DFT results

[r2SCAN] Bi3Rh2La (Pmc21, no. 26): average atomic basin volume of lanthanum from Bader analysis = 21.8 Å3, average atomic basin volume of rhodium from Bader analysis = 22.2 Å3, average atomic basin volume of bismuth from Bader analysis = 26.6 Å3
[r2SCAN+rVV10] PuAgBaSe3 (Cmcm, no. 63): E_hull = 0.0 meV per atom, crystal binding energy relative to isolated atoms = 4.56 eV atom⁻¹, density = 7.33 g cm⁻³, SOC-corrected formation energy = -1.678 eV atom⁻¹
[r2SCAN + spin-orbit coupling] Cu2ZnSiTe3S (Cm), holes (remark: The undoped crystal's own electrons and holes change the coefficient by 10 μV/K or more up to 10¹⁸ per cm³ at 600 K and up to 10¹⁹ at 900 K, and the second set's often at heavier doping and lower temperature too. Those values, of which some even have their sign reversed, hang on the gap, and on giving electrons and holes the same relaxation time. r2SCAN usually makes a gap too narrow. HSE06 gives these bands a gap of 1.02 eV): largest ratio of power factor to scattering time at 300 K with a thermopower of at least 100 μV/K in magnitude = 4.7 ×10¹⁰ W/(m K² s)
[r2SCAN with HSE06 band edges] Ge(SeO3)2 (Pa-3), Mn on Ge's site (remark: further charges may be stable): (1-/0) charge transition level above the VBM = 3.53 eV, (1-/0) charge transition level below the CBM = 1.57 eV, (2-/1-) charge transition level above the VBM = 4.52 eV, (2-/1-) charge transition level below the CBM = 0.57 eV